## AuH5Na2 (I4mm)
PBEsol results
lowest optical phonon at the zone centre (negative if imaginary): 110.1 cm⁻¹
mean electronic relative permittivity: 4.449
long-wavelength refractive index (mean over directions): 2.109

## AgSbTe2 (R-3m), electrons
HSE06 + spin-orbit coupling results
Seebeck coefficient at 300 K (doping 1e+18 per cm³): 25 μV/K
Seebeck coefficient at 300 K (doping 1e+19 per cm³): 23 μV/K
Seebeck coefficient at 300 K (doping 1e+20 per cm³): 7 μV/K
Seebeck coefficient at 300 K (doping 1e+21 per cm³): -28 μV/K

## Br2CeO (P63/mmc)
r2SCAN+rVV10 results
energy above hull: 5 meV/atom
cohesive energy: 5.07 eV/atom
density: 5.59 g/cm³

## FrCsAt2 (P4/mmm), +0.8% biaxial strain in the (001) plane
HSE06 results
calculated smallest direct gap: 3.515 eV

## Hf3Sn2TiZr2 (Fmmm)
r2SCAN+SOC results
density of states within about 0.4 eV of the Fermi level: 1.054 states/eV per atom
energy of mixing from Zr5TiSn2 and Hf5TiSn2 in the I4/mmm structure: -0.282 meV/atom

## C2Ge2HfZr3 (P3m1)
r2SCAN results
field gradient Vzz (Hf): 3.21 ×10²¹ V/m²
field gradient's asymmetry (Hf): 0.00
quadrupole coupling size (Hf): 262 MHz
highest NQR line (Hf): 56.1 MHz

## Cu5S7Sn2 (C2)
r2SCAN results
elastic constant (C46): -0.2 GPa

## PbPdS (Pca21), on the lattice of PdSnS
PBEsol results
bulk modulus: 132 GPa

## Be2ZnZr2 (Cmmm)
r2SCAN results
formation energy: -0.26 eV/atom

## AsSiZr (P4/nmm)
r2SCAN results
calculated band gap: 0.00 eV

## La4GaSn3 (Pmm2)
r2SCAN results
plasma frequency: 2.10 eV
rms Fermi velocity: 3.21 ×10⁵ m/s
resistivity times mean free path: 39.0 ×10⁻¹⁶ Ω m²
lowest plasma frequency: 0.90 eV
highest plasma frequency: 3.27 eV
resistivity times mean free path along best axis: 16.8 ×10⁻¹⁶ Ω m²

## BiCs2SbTe4 (Pm), 1 + 1 superlattice
PET-OMat-S (machine-learned potential) results
shear modulus (Hill average): 12.03 GPa
Young's modulus (Hill average): 30.94 GPa
Poisson's ratio (Hill average): 0.285
longitudinal speed of sound in a polycrystal: 2.689 km/s
transverse speed of sound in a polycrystal: 1.473 km/s
elastic Debye temperature: 141.3 K